First-principles data

Task: estimate the r²SCAN result for the (10-17) surface plane of CaBiO3 in R3 (CaO termination above O and, on the other side, Bi termination above O).
Answer: avg. surface energy γ_s 0.81 J/m2 and average of the principal surface stresses (mean of both faces, tension positive) 0.8 N/m

Q: What does r²SCAN give for Sc3RuC4 in C2/m?
A: The closest C–C contact distance is 1.42 Å, the d_NN(Ru–C) is 2.20 Å and the d_NN(Sc–C) is 2.35 Å.

Task: estimate the r²SCAN result for Y2Ni3AuSn4 in P-4m2.
Answer: interband imaginary permittivity ε″ at 3 eV 12 and interband imaginary permittivity ε″ at 5 eV 8.9

Task: estimate the r²SCAN result for Zr3PdPtAuZn3 in P-6.
Answer: unsigned quadrupole coupling constant (QCC) of Pd 225 MHz, max. NQR freq. (Pd) 67.5 MHz, principal component of the electric field gradient at the zinc site 2.44 ×10²¹ V/m², EFG asymmetry (Zn) 0.90, unsigned quadrupole coupling constant (QCC) of Zn 7.19 MHz and max. NQR freq. (Zn) 1.93 MHz